## IrF₄ (iridium tetrafluoride) (P2₁2₁2₁)
r²SCAN shifted to the HSE06 gap results
refractive index along the a axis at 589 nm: 2.54
refractive index at 589 nm for light polarized along b: 2.38
index of refraction along c at a wavelength of 589 nm: 2.75

## YAgTe₂ (P-42₁m), Y self-interstitial
r²SCAN+rVV10 with HSE06 band edges results
remark: further charges may be stable
transition level ε(3+/2+) measured from the VBM: 0.87 eV
transition level ε(3+/2+) measured down from the CBM: 0.58 eV
transition level ε(2+/1+) measured from the VBM: 1.20 eV
transition level ε(2+/1+) measured down from the CBM: 0.25 eV